{"compound": "NaBa₃O", "space_group": "P6₃/mmc", "system": "(21-30) slab", "method": "DFT (r2SCAN)", "adsorption energy of whole NH3 in r2SCAN [eV]": -0.71}